Y6SbAs3Se2 in C2/m | r2SCAN+rVV10 | mean Bader charge on yttrium atoms: 1.77 e | mean Bader charge on antimony atoms: -1.77 e | mean Bader charge on arsenic atoms: -1.94 e | mean Bader charge on selenium atoms: -1.52 e
ordered Hf0.7Zr0.3 in Immm | DFT (r2SCAN) | mean Bader charge on hafnium atoms: -0.06 e | mean Bader charge on zirconium atoms: 0.13 e
Ba2Mg6ZnAl in R-3m | DFT (r2SCAN) | mean Bader charge on barium atoms: 1.10 e | mean Bader charge on magnesium atoms: 0.95 e | mean Bader charge on zinc atoms: -3.90 e | mean Bader charge on aluminum atoms: -3.99 e
Nb3Mo4Cr in P4/mmm | DFT (r2SCAN) | mean Bader charge on niobium atoms: 0.58 e | mean Bader charge on molybdenum atoms: -0.48 e | mean Bader charge on chromium atoms: 0.17 e
Lu4(Te4O10)(SO4)4 in P-1 | DFT (r2SCAN) | mean Bader charge on lutetium atoms: 2.34 e | mean Bader charge on tellurium atoms: 2.43 e | mean Bader charge on sulfur atoms: 4.14 e | mean Bader charge on oxygen atoms: -1.37 e
Fe5Co in P-3m1 | DFT (r2SCAN) | mean Bader charge on iron atoms: 0.05 e | mean Bader charge on cobalt atoms: -0.27 e
Cs3Sr2UO6 in C2/m | r2SCAN+U | mean Bader charge on cesium atoms: 0.79 e | mean Bader charge on strontium atoms: 1.58 e | mean Bader charge on uranium atoms: 2.72 e | mean Bader charge on oxygen atoms: -1.38 e
BaPtPuS3 in Cmcm | DFT (r2SCAN) | mean Bader charge on barium atoms: 1.47 e | mean Bader charge on platinum atoms: -0.26 e | mean Bader charge on plutonium atoms: 1.84 e | mean Bader charge on sulfur atoms: -1.01 e
Hg2GeSiP4 in I-4 | DFT (r2SCAN) | mean Bader charge on mercury atoms: 0.24 e | mean Bader charge on germanium atoms: 0.79 e | mean Bader charge on silicon atoms: 2.10 e | mean Bader charge on phosphorus atoms: -0.84 e
SeI2Br6 in C2/c | r2SCAN+rVV10 | mean Bader charge on selenium atoms: 0.74 e | mean Bader charge on iodine atoms: 0.28 e | mean Bader charge on bromine atoms: -0.22 e
ScNiIr2B in P4/mmm | DFT (r2SCAN) | mean Bader charge on scandium atoms: 1.71 e | mean Bader charge on nickel atoms: 0.01 e | mean Bader charge on iridium atoms: -0.83 e | mean Bader charge on boron atoms: -0.07 e
WC-type zirconium monosulfide | DFT (r2SCAN) | mean Bader charge on zirconium atoms: 1.41 e | mean Bader charge on sulfur atoms: -1.41 e
Sr3SnBi3 in Pnma | r2SCAN+rVV10 | mean Bader charge on strontium atoms: 1.39 e | mean Bader charge on tin atoms: -0.04 e | mean Bader charge on bismuth atoms: -1.37 e
ZrTi4Zn in P4/mmm | DFT (r2SCAN) | mean Bader charge on zirconium atoms: -0.13 e | mean Bader charge on zinc atoms: -1.12 e
AgInSn in P1 | DFT (r2SCAN) | mean Bader charge on silver atoms: -0.41 e | mean Bader charge on indium atoms: 0.30 e | mean Bader charge on tin atoms: 0.12 e
Ca2Ni3PdAs4 in P-4m2 | DFT (r2SCAN) | mean Bader charge on calcium atoms: 1.42 e | mean Bader charge on nickel atoms: -0.10 e | mean Bader charge on palladium atoms: -0.40 e | mean Bader charge on arsenic atoms: -0.54 e
aluminum monosulfide in R-3m | r2SCAN+rVV10 | mean Bader charge on sulfur atoms: -1.58 e
Zr3Rh2Pd in P4/mmm | DFT (r2SCAN) | mean Bader charge on zirconium atoms: 1.56 e | mean Bader charge on rhodium atoms: -1.61 e | mean Bader charge on palladium atoms: -1.44 e
RbGa3P6O20 in C2221 | DFT (r2SCAN) | mean Bader charge on rubidium atoms: 0.92 e | mean Bader charge on gallium atoms: 2.15 e | mean Bader charge on phosphorus atoms: 3.89 e | mean Bader charge on oxygen atoms: -1.54 e
zircon-type ScVO4 in I41/amd | DFT (r2SCAN) | mean Bader charge on scandium atoms: 2.18 e | mean Bader charge on vanadium atoms: 2.27 e | mean Bader charge on oxygen atoms: -1.11 e
BaCaAgBi in F-43m | r2SCAN+rVV10 | mean Bader charge on barium atoms: 1.18 e | mean Bader charge on calcium atoms: 1.38 e | mean Bader charge on silver atoms: -0.94 e | mean Bader charge on bismuth atoms: -1.62 e
Sc7Bi in Fm-3m | DFT (r2SCAN) | mean Bader charge on bismuth atoms: -2.12 e
Rb3NbF8 in P63mc | DFT (r2SCAN) | mean Bader charge on rubidium atoms: 0.92 e | mean Bader charge on niobium atoms: 3.15 e | mean Bader charge on fluorine atoms: -0.74 e
EuC2O2N2 in R3c | DFT (r2SCAN) | mean Bader charge on europium atoms: 1.70 e | mean Bader charge on carbon atoms: 1.84 e | mean Bader charge on oxygen atoms: -1.33 e | mean Bader charge on nitrogen atoms: -1.36 e